Computed values

| compound | symmetry | case | theory | Seebeck coefficient S at T = 300 K and doping concentration 1e+18 cm⁻³ [uV/K] | Seebeck coefficient S at T = 300 K and doping concentration 1e+19 cm⁻³ [uV/K] | Seebeck coefficient S at T = 300 K and doping concentration 1e+20 cm⁻³ [uV/K] |
|---|---|---|---|---|---|---|
| AuSbO3 | C2/m | electrons | HSE06+SOC | -387 | -197 | -62 |
| Ag<sub>2</sub>BeSnSe<sub>4</sub> | I-42m | n-type carriers | HSE06+SOC | -244 | -90 | -58 |